DFT results

Formula  Symmetry  Functional  Result
CsCl-type CoFe  -  PBE  unit cell volume (2 atoms) 23.02 Å³; volume per atom 11.51 Å³
Ti4SeTe7  P3m1  vdW-DF2  unit cell volume 377.8 Å³; number of formula units Z 1
tetragonal Pb$_{4}$CdTe$_{5}$  No. 87  HSE06  unit cell volume (20 atoms) 666.2 Å³
WRh2  P21/m  r²SCAN  unit cell volume (6 atoms) 85.56 Å³
cubic perovskite rubidium magnesium fluoride  -  PET-OMAD-S (machine-learned potential)  unit cell volume 66.96 Å³; number of formula units Z 1
LiAgHgGeS4  Pc  r²SCAN  unit cell volume 356.6 Å³; number of atoms in the cell 16; volume per atom 22.29 Å³
cubic RbO$_{4}$I  No. 216  MACE-MPA-0 (machine-learned potential)  unit cell volume 597.1 Å³; number of atoms in the cell 24
chalcopyrite copper gallium telluride  -  PBEsol  unit cell volume 428.8 Å³; number of atoms in the cell 16